First-principles data

MgNbNi<sub>2</sub> (P4/mmm) by r2SCAN → imaginary part of the dielectric constant due to interband transitions at 3 eV 16, imaginary part of the dielectric constant due to interband transitions at 5 eV 11
La<sub>3</sub>Mg<sub>3</sub>Pt<sub>2</sub>Cu (P-62m) by r2SCAN → imaginary part of the dielectric constant due to interband transitions at 0.5 eV 92, imaginary part of the dielectric constant due to interband transitions at 0.75 eV 50, imaginary part of the dielectric constant due to interband transitions at 1 eV 35, imaginary part of the dielectric constant due to interband transitions at 1.25 eV 31, imaginary part of the dielectric constant due to interband transitions at 1.5 eV 22, imaginary part of the dielectric constant due to interband transitions at 2 eV 16
CaPt<sub>4</sub>Al<sub>6</sub> (P-6m2) by r2SCAN → imaginary part of the dielectric constant due to interband transitions at 3 eV 8.9, imaginary part of the dielectric constant due to interband transitions at 5 eV 7.8
Zr<sub>4</sub>AuZnC<sub>2</sub> (P-6m2) by r2SCAN → imaginary part of the dielectric constant due to interband transitions at 0.5 eV 57, imaginary part of the dielectric constant due to interband transitions at 0.75 eV 60, imaginary part of the dielectric constant due to interband transitions at 1 eV 36, imaginary part of the dielectric constant due to interband transitions at 1.25 eV 21, imaginary part of the dielectric constant due to interband transitions at 1.5 eV 16, imaginary part of the dielectric constant due to interband transitions at 2 eV 7.9
Sc<sub>2</sub>ZrN<sub>3</sub> (P-3m1) by r2SCAN → imaginary part of the dielectric constant due to interband transitions at 0.5 eV 4.1, imaginary part of the dielectric constant due to interband transitions at 0.75 eV 39, imaginary part of the dielectric constant due to interband transitions at 1 eV 8.4, imaginary part of the dielectric constant due to interband transitions at 1.25 eV 3.3, imaginary part of the dielectric constant due to interband transitions at 1.5 eV 1.6, imaginary part of the dielectric constant due to interband transitions at 2 eV 0.52
V<sub>2</sub>MoRh (P4/mmm) by r2SCAN → imaginary part of the dielectric constant due to interband transitions at 3 eV 26, imaginary part of the dielectric constant due to interband transitions at 5 eV 11
Ca<sub>2</sub>Rh<sub>2</sub>ZnSn<sub>3</sub> (Cm) by r2SCAN → imaginary part of the dielectric constant due to interband transitions at 0.5 eV 65, imaginary part of the dielectric constant due to interband transitions at 0.75 eV 36, imaginary part of the dielectric constant due to interband transitions at 1 eV 27, imaginary part of the dielectric constant due to interband transitions at 1.25 eV 19, imaginary part of the dielectric constant due to interband transitions at 1.5 eV 16, imaginary part of the dielectric constant due to interband transitions at 2 eV 12
BaCaNi<sub>3</sub>Ge<sub>2</sub> (Pmma) by r2SCAN → imaginary part of the dielectric constant due to interband transitions at 3 eV 6.9, imaginary part of the dielectric constant due to interband transitions at 5 eV 5.9
LaMnCuC (P4/nmm) by r2SCAN → imaginary part of the dielectric constant due to interband transitions at 3 eV 12, imaginary part of the dielectric constant due to interband transitions at 5 eV 8.6
LaPdAuSn (P6<sub>3</sub>mc) by r2SCAN → imaginary part of the dielectric constant due to interband transitions at 0.5 eV 85, imaginary part of the dielectric constant due to interband transitions at 0.75 eV 32, imaginary part of the dielectric constant due to interband transitions at 1 eV 16, imaginary part of the dielectric constant due to interband transitions at 1.25 eV 9.9, imaginary part of the dielectric constant due to interband transitions at 1.5 eV 10, imaginary part of the dielectric constant due to interband transitions at 2 eV 11
Ti<sub>3</sub>Ta<sub>4</sub>Nb<sub>4</sub> (C2/m) by r2SCAN → imaginary part of the dielectric constant due to interband transitions at 0.5 eV 139, imaginary part of the dielectric constant due to interband transitions at 0.75 eV 76, imaginary part of the dielectric constant due to interband transitions at 1 eV 44, imaginary part of the dielectric constant due to interband transitions at 1.25 eV 26, imaginary part of the dielectric constant due to interband transitions at 1.5 eV 17, imaginary part of the dielectric constant due to interband transitions at 2 eV 12
MgZrAuIn (Pmmm) by r2SCAN → imaginary part of the dielectric constant due to interband transitions at 0.5 eV 50, imaginary part of the dielectric constant due to interband transitions at 0.75 eV 33, imaginary part of the dielectric constant due to interband transitions at 1 eV 20, imaginary part of the dielectric constant due to interband transitions at 1.25 eV 17, imaginary part of the dielectric constant due to interband transitions at 1.5 eV 14, imaginary part of the dielectric constant due to interband transitions at 2 eV 12
AgZn2GaAl (P21/m) by r2SCAN → imaginary part of the dielectric constant due to interband transitions at 3 eV 14, imaginary part of the dielectric constant due to interband transitions at 5 eV 2.7
SrCaPdAu (F-43m) by r2SCAN → imaginary part of the dielectric constant due to interband transitions at 0.5 eV 7.5, imaginary part of the dielectric constant due to interband transitions at 0.75 eV 3.7, imaginary part of the dielectric constant due to interband transitions at 1 eV 5.4, imaginary part of the dielectric constant due to interband transitions at 1.25 eV 8.8, imaginary part of the dielectric constant due to interband transitions at 1.5 eV 18, imaginary part of the dielectric constant due to interband transitions at 2 eV 16
Ti<sub>3</sub>NbIn<sub>2</sub>N<sub>2</sub> (P3m1) by r2SCAN → imaginary part of the dielectric constant due to interband transitions at 3 eV 14, imaginary part of the dielectric constant due to interband transitions at 5 eV 11
Mg<sub>3</sub>Ni<sub>4</sub>Ga<sub>2</sub> (C2/m) by r2SCAN → imaginary part of the dielectric constant due to interband transitions at 0.5 eV 83, imaginary part of the dielectric constant due to interband transitions at 0.75 eV 38, imaginary part of the dielectric constant due to interband transitions at 1 eV 24, imaginary part of the dielectric constant due to interband transitions at 1.25 eV 19, imaginary part of the dielectric constant due to interband transitions at 1.5 eV 16, imaginary part of the dielectric constant due to interband transitions at 2 eV 13
Y<sub>4</sub>Cu<sub>2</sub>AuSb<sub>8</sub> (I-42m) by r2SCAN → imaginary part of the dielectric constant due to interband transitions at 3 eV 16, imaginary part of the dielectric constant due to interband transitions at 5 eV 7.8
Sc<sub>2</sub>Mg<sub>2</sub>PtCuZn<sub>2</sub> (P-4m2) by r2SCAN → imaginary part of the dielectric constant due to interband transitions at 3 eV 9.2, imaginary part of the dielectric constant due to interband transitions at 5 eV 8.1
TaRu<sub>3</sub>Ga<sub>2</sub> (P4/mmm) by r2SCAN → imaginary part of the dielectric constant due to interband transitions at 3 eV 23, imaginary part of the dielectric constant due to interband transitions at 5 eV 13
CoSeI (Pmmn) by r2SCAN+rVV10 → imaginary part of the dielectric constant due to interband transitions at 3 eV 8.1, imaginary part of the dielectric constant due to interband transitions at 5 eV 2.9
BiNi<sub>2</sub>Te<sub>2</sub> (R-3m) by r2SCAN+rVV10 → imaginary part of the dielectric constant due to interband transitions at 3 eV 12, imaginary part of the dielectric constant due to interband transitions at 5 eV 5.6
Y3Pt8Au (R3m) by r2SCAN → imaginary part of the dielectric constant due to interband transitions at 3 eV 15, imaginary part of the dielectric constant due to interband transitions at 5 eV 6.7
FeNi2AuN (P4/mmm) by r2SCAN → imaginary part of the dielectric constant due to interband transitions at 0.5 eV 38, imaginary part of the dielectric constant due to interband transitions at 0.75 eV 39, imaginary part of the dielectric constant due to interband transitions at 1 eV 28, imaginary part of the dielectric constant due to interband transitions at 1.25 eV 27, imaginary part of the dielectric constant due to interband transitions at 1.5 eV 24, imaginary part of the dielectric constant due to interband transitions at 2 eV 16
Y<sub>3</sub>Mg<sub>3</sub>PdPtCu (P-6) by r2SCAN → imaginary part of the dielectric constant due to interband transitions at 3 eV 8.7, imaginary part of the dielectric constant due to interband transitions at 5 eV 4.9
Cu6ZnIn (Pmm2) by r2SCAN → imaginary part of the dielectric constant due to interband transitions at 3 eV 6.2, imaginary part of the dielectric constant due to interband transitions at 5 eV 6.2
TiGaSb (P4/nmm) by r2SCAN → imaginary part of the dielectric constant due to interband transitions at 0.5 eV 59, imaginary part of the dielectric constant due to interband transitions at 0.75 eV 35, imaginary part of the dielectric constant due to interband transitions at 1 eV 25, imaginary part of the dielectric constant due to interband transitions at 1.25 eV 24, imaginary part of the dielectric constant due to interband transitions at 1.5 eV 18, imaginary part of the dielectric constant due to interband transitions at 2 eV 16
ZrPtZn (Pnma) by r2SCAN → imaginary part of the dielectric constant due to interband transitions at 3 eV 13, imaginary part of the dielectric constant due to interband transitions at 5 eV 7.8
Tl<sub>5</sub>Te<sub>3</sub> (I4/mcm) by r2SCAN+rVV10 → imaginary part of the dielectric constant due to interband transitions at 0.5 eV 12, imaginary part of the dielectric constant due to interband transitions at 0.75 eV 9.1, imaginary part of the dielectric constant due to interband transitions at 1 eV 11, imaginary part of the dielectric constant due to interband transitions at 1.25 eV 13, imaginary part of the dielectric constant due to interband transitions at 1.5 eV 8.3, imaginary part of the dielectric constant due to interband transitions at 2 eV 17
PdSb<sub>2</sub>O<sub>4</sub> (P4/ncc) by r2SCAN → imaginary part of the dielectric constant due to interband transitions at 3 eV 2.1, imaginary part of the dielectric constant due to interband transitions at 5 eV 6.6
RbAu4In6 (P-6m2) by r2SCAN → imaginary part of the dielectric constant due to interband transitions at 0.5 eV 119, imaginary part of the dielectric constant due to interband transitions at 0.75 eV 103, imaginary part of the dielectric constant due to interband transitions at 1 eV 71, imaginary part of the dielectric constant due to interband transitions at 1.25 eV 39, imaginary part of the dielectric constant due to interband transitions at 1.5 eV 23, imaginary part of the dielectric constant due to interband transitions at 2 eV 17
Pd<sub>4</sub>Cu<sub>5</sub>Ge (P-1) by r2SCAN → imaginary part of the dielectric constant due to interband transitions at 3 eV 9.8, imaginary part of the dielectric constant due to interband transitions at 5 eV 5.6
Sc6AgZn5 (Cmmm) by r2SCAN → imaginary part of the dielectric constant due to interband transitions at 3 eV 10, imaginary part of the dielectric constant due to interband transitions at 5 eV 7.2